Computed values

Calculations on Chevrel-phase Mo6InSe8 (No. 148) with PBEsol yield a cell volume (hexagonal axes, Z = 3) of 918.3 Å³.

Calculations on YLu3S8 (No. 1) with MACE-MPA-0 (machine-learned potential) yield a cell volume of 266.6 Å³ and a number of atoms in the cell of 12.

With r2SCAN, we obtain for In4AlGaP2Sb4 (No. 1) a cell volume of 356.2 Å³ and a number of atoms in the cell of 12.

Calculations on NaGaTeSe (I212121) with HSEsol yield a cell volume (16 atoms) of 463.4 Å³.

Calculations on In5AlP3As3 (No. 156) with PBEsol yield a cell volume (12 atoms) of 310.0 Å³.

Calculations on Sr7CaCo2Fe6O24 (No. 38) with r2SCAN+U yield a cell volume of 902.4 Å³ and a number of formula units Z of 2.

Calculations on CaMgCu2As2 (No. 164) with r2SCAN yield a cell volume of 108.2 Å³ and a number of atoms in the cell of 6.

With r2SCAN, we obtain for ordered Ge0.375Si0.625 (No. 160) a cell volume (hexagonal axes, 24 atoms) of 504.4 Å³.

With SevenNet-0+D3(BJ) (machine-learned potential), we obtain for zircon-type ScAsO4 (I41/amd) a cell volume of 282.0 Å³ and a number of atoms in the cell of 24.

Calculations on CaCu2O2 (No. 62) with r2SCAN yield a cell volume (Z = 4) of 272.8 Å³.

Calculations on Ag3PTe4 (No. 31) with PBEsol yield a cell volume of 471.6 Å³ and a number of atoms in the cell of 16.

With r2SCAN+rVV10, we obtain for Ba2BePuS5 (Cmc21) a cell volume (36 atoms) of 909.7 Å³.

With EAM (force field), we obtain for NiTi2 (Fm-3m) a cell volume (Z = 4) of 214.0 Å³ and a volume per atom of 17.83 Å³.

Calculations on V3MoO6 (No. 146) with r2SCAN yield a cell volume (hexagonal axes, Z = 3) of 308.4 Å³.

Calculations on Hg2SeTe (R3m) with PBE yield a cell volume (hexagonal axes) of 406.0 Å³, a number of formula units Z of 3 and a volume per atom of 33.83 Å³.

With r2SCAN+U, we obtain for RbCrZrF7 (Cmcm) a cell volume (40 atoms) of 611.2 Å³.

Calculations on simple cubic Bi with LDA yield a cell volume (1 atom) of 32.78 Å³.

Calculations on Sc3AlIn2N6 (No. 157) with SevenNet-l3i5 (machine-learned potential) yield a cell volume (Z = 1) of 170.9 Å³ and a volume per atom of 14.24 Å³.

Calculations on Zn2SbTe (No. 187) with MACE-MPA-0 (machine-learned potential) yield a cell volume of 94.86 Å³ and a number of atoms in the cell of 4.

Calculations on rock-salt SnTe with PBEsol yield a cell volume (8 atoms) of 248.9 Å³.

With OFR2, we obtain for Pb3Ge2Sn (No. 119) a cell volume (12 atoms) of 398.0 Å³.

Calculations on Sc2ZrTe4 (No. 65) with HSE12 yield a cell volume (14 atoms) of 386.3 Å³.

Calculations on ordered Si0.5Ge0.5 (No. 164) with PBEsol yield a cell volume of 85.09 Å³, a number of atoms in the cell of 4 and a volume per atom of 21.27 Å³.

With r2SCAN, we obtain for VRu6Si5 (Cmmm) a cell volume of 300.5 Å³ and a number of formula units Z of 2.

Calculations on ordered Cd0.75Zn0.25S (No. 121) with r2SCAN yield a cell volume (16 atoms) of 379.8 Å³.

With HSE06, we obtain for Li3AgAu2At6 (No. 157) a cell volume of 445.6 Å³, a number of atoms in the cell of 12 and a volume per atom of 37.14 Å³.

Calculations on RhAl5 (No. 140) with r2SCAN yield a cell volume of 394.6 Å³ and a number of atoms in the cell of 24.

Calculations on FeNi3Ge (C2/c) with r2SCAN yield a cell volume (Z = 4) of 227.4 Å³ and a volume per atom of 11.37 Å³.

With PBEsol, we obtain for Cu4Zn5 (No. 139) a cell volume of 225.7 Å³ and a number of formula units Z of 2.

Calculations on HgSb2O6 (No. 162) with r2SCAN yield a cell volume of 119.6 Å³ and a number of atoms in the cell of 9.

With r2SCAN, we obtain for ScZrCu2 (No. 99) a cell volume (4 atoms) of 68.85 Å³.

With PET-OMat-S (machine-learned potential), we obtain for LuSeO3F (P-1) (remark: doubtful) a cell volume (12 atoms) of 193.3 Å³.